DFT results

Q: What does r2SCAN + SOC give for K3BiBr6 (P2_1/c, No. 14)?
A: The Eg (r2SCAN+SOC) is 2.91 eV.

Task: estimate the DFT-r2SCAN result for YScZn10 (Pmmm, No. 47).
Answer: interband contribution to ε2 at 0.5 eV 31, interband contribution to ε2 at 0.75 eV 20, interband contribution to ε2 at 1 eV 19, interband contribution to ε2 at 1.25 eV 21, interband contribution to ε2 at 1.5 eV 24 and interband contribution to ε2 at 2 eV 21

Task: estimate the DFT-r2SCAN result for Sc2IrAuC (P4/mmm, No. 123).
Answer: L* (CIELAB colour) 74, colour parameter a* -1, b* 9 and chroma in the CIE L*a*b* colour space 9

Task: estimate the DFT-r2SCAN result for BaZn2(AsO4)2 (R-3, No. 148).
Answer: rms atomic displacement of barium per Cartesian direction at 0 K 0.042 Å, rms atomic displacement of zinc per Cartesian direction at 0 K 0.043 Å, rms atomic displacement of arsenic per Cartesian direction at 0 K 0.035 Å and rms atomic displacement of oxygen per Cartesian direction at 0 K 0.059 Å

Task: estimate the r2SCAN with HSE06 band edges result for the point defect N_{Se} in orthorhombic Cu2ZnSiSe4 (2a site at x = 0, y = 0.68, z = 0.35, growth conditions giving the lowest defect formation energy) (remark: further charges may be stable).
Answer: E_f(q = 0, EF = E_VBM) 2.73 eV and E_f(q = -1, EF = E_VBM) 3.11 eV

Task: estimate the DFT-r2SCAN result for LaCu2Au (Cmcm, No. 63).
Answer: density of states at the Fermi level 0.49 per eV per atom

Task: estimate the DFT-HSE06 result for S on N's site next to Zr on Al's site in wurtzite AlN (P63mc).
Answer: E(2+/1+) - E_VBM 3.47 eV, E_CBM - E(2+/1+) 2.13 eV, E(1+/0) - E_VBM 4.36 eV, E_CBM - E(1+/0) 1.24 eV, E(0/1-) - E_VBM 5.54 eV and E_CBM - E(0/1-) 0.06 eV

Q: What does DFT-PBEsol give for BeCd3Te4 (I-42m)?
A: The V/N is 31 Å³/atom.

Q: What does r2SCAN+rVV10, from the Fermi surface give for Cs5Bi2Sb2 (C2/m, No. 12)?
A: The average unscreened plasma frequency is 1.11 eV.

Task: estimate the DFT-r2SCAN result for PrPdSb (P6_3/mmc, No. 194).
Answer: incompressibility 89 GPa

Q: What does r2SCAN+DMFT at 600 K with a fixed double counting give for TiV5C6 (C2/m, No. 12)?
A: The DMFT magnetic-ion character of the band-edge states (lesser of the two edge values, 0 if there is no gap or a broad band defines it) is 0.00 %.

Task: estimate the DFT-r2SCAN result for Sc2Pd4CuSn (R-3m, No. 166).
Answer: V/N 16 Å³/atom

Q: What does DFT-r2SCAN give for CdZn4Se5 (I-4m2)?
A: The position of the strongest infrared absorption band is 201 1/cm, the infrared intensity IIR of the strongest IR-active phonon is 525 km/mol, the summed IR intensity ΣI_IR is 1717 km/mol and the highest polar LO phonon frequency is 241 1/cm.

Q: What does r2SCAN+rVV10 give for the Pa-3 CuS2(110)/F-43m NdPdBi(110) interface?
A: The minimum distance across the interface d_min is 2.40 Å and the interface dipole (ID) is 1.72 eV.

Task: estimate the DFT-r2SCAN result for alpha-AlF3.
Answer: Al 3p electron count per atom (filled states) 0.5, centroid of the occupied Al 3p PDOS (E_VBM = 0) -3.50 eV, F 2p electron count per atom (filled states) 5.7 and centroid of the occupied F 2p PDOS (E_VBM = 0) -1.88 eV

Task: estimate the DFT-r2SCAN result for Li2CuSb (F-43m).
Answer: C11 82.0 GPa, C12 45.2 GPa and C44 65.2 GPa

Q: What does DFT-r2SCAN give for Y2Ti2O7 (Cmc2_1, No. 36)?
A: The calculated band gap is 3.7 eV.

Task: estimate the r2SCAN+rVV10 result for Pb3EuI8 (R-3m, No. 166).
Answer: electron effective mass for density of states calculations 0.49 m_0, effective conduction band density of states (300 K) 8.6e+18 cm⁻³, energy offset of the next same-spin conduction band 0.05 eV, opposite-spin CB edge relative to the overall CB minimum 0.00 eV, hole effective mass mh* 17 m_0 and hole DOS mass mdh 6.4 m_0

Q: What does DFT-r2SCAN give for La4AuIn (P2_1/m, No. 11)?
A: The V/N is 32 Å³/atom.

Q: What does r2SCAN with HSE06 band edges give for the point defect Ho_{Y} in BaY2O4 (Pnma, No. 62) (4c site at fractional coordinates (0.08, 0.25, 0.89), growth optimized for forming this defect)?
A: The E_f(q = 0, EF = E_VBM) is 0.09 eV.

Q: What does r2SCAN + SOC give for Ba2SrSnN (P4/mmm, No. 123)?
A: The mL(Ba) with spins along the c direction is 0.002 Bohr magnetons and the orbital contribution to the N magnetic moment with spins oriented along the a axis is 0.000 Bohr magnetons.

Task: estimate the HSE06 + SOC result for AsTeSe (C2/m, No. 12).
Answer: σ/τ (undoped, 300 K) 0.00018 ×10¹⁸ per Ω m s, σ/τ (undoped, 600 K) 0.042 ×10¹⁸ per Ω m s and σ/τ (undoped, 900 K) 0.44 ×10¹⁸ per Ω m s

Q: What does DFT-r2SCAN give for Ba2CuGaS4 (P21/m)?
A: The electronic contribution to the dielectric constant is 5.93, the refr. index is 2.44, the birefringence Δn is 0.080, the electronic zero-frequency reflectivity R(0) is 0.175, the electronic polarizability αe is 28.9 Å³ per formula unit and the highest polar LO phonon frequency is 383 1/cm.

Task: estimate the DFT-r2SCAN result for LaMn2Si (R3m, No. 160).
Answer: C11 147 GPa, C12 28.9 GPa, C13 32.2 GPa, C33 123 GPa, C44 49.1 GPa and C14 11.7 GPa

Task: estimate the r2SCAN and r2SCAN+rVV10 result for BaSrMgAs2 (Cmc2_1, No. 36).
Answer: maximum Pockels coefficient r_max 2.15 pm/V, largest EO figure of merit n³r 48.3 pm/V and maximum n³r/ε with ε along the applied field 3.28 pm/V

Q: What does DFT-r2SCAN give for Ti5Sb (P-62m, No. 189)?
A: The Ti 3d projected DOS at the Fermi level (states/eV per Ti atom) is 1.06, the Sb 5s projected DOS at the Fermi level (states/eV per Sb atom) is 0.018 and the Sb 5p projected DOS at the Fermi level (states/eV per Sb atom) is 0.18.

Task: estimate the r2SCAN with HSE06 band edges result for the point defect V_{N} in ordered Ga0.75Al0.25N (Pm, No. 6) (on the 1a site, fractional coordinates 0.88, 0, 0.67) (remark: further charges may be stable).
Answer: zero-phonon transition energy for hole capture by the q = 0 defect 3.20 eV, relaxation energy for hole capture in charge state 0 0.69 eV, average vibrational quantum for hole capture by a center of charge 0 50 meV, lower-bound estimate of the Huang–Rhys parameter S for hole trapping in charge state 0 13.9, classical activation barrier to radiationless hole capture at a centre of charge 0 2.31 eV and luminescence band maximum for radiative capture of a hole by the defect with charge 0 2.52 eV

Task: estimate the r2SCAN+U result for Tl2Ni(SeO4)2·6H2O (P2_1/c, No. 14).
Answer: energy above the convex hull 0.0 meV per atom, calculated density 4.07 g/cc and formation energy with SOC -1.058 eV/atom

Task: estimate the DFT-r2SCAN result for CaLa2InS (P4/mmm).
Answer: lowest Γ-point phonon frequency excluding acoustic modes (imaginary reported as negative) 47.09 1/cm

Task: estimate the r2SCAN+rVV10 result for KAg2NpCl8 (P-1, No. 2).
Answer: Ag–Cl nearest-neighbor distance 2.48 Å, Np–Cl nearest-neighbor distance 2.59 Å and K–Cl nearest-neighbor distance 3.14 Å

Task: estimate the DFT-r2SCAN result for MgSnP2O7 (P-1, No. 2).
Answer: Sn 5s electron count per atom (filled states) 1.7, centroid of the occupied Sn 5s PDOS (E_VBM = 0) -3.62 eV, Sn 5p electron count per atom (filled states) 1.0, centroid of the occupied Sn 5p PDOS (E_VBM = 0) -4.48 eV, P 3p electron count per atom (filled states) 1.1 and centroid of the occupied P 3p PDOS (E_VBM = 0) -6.84 eV

Task: estimate the PBEsol+U result for melilite-type Eu2MgSi2O7 (remark: signs depend on the cell's orientation).
Answer: e14 0.06 C m⁻² and e36 -0.15 C m⁻²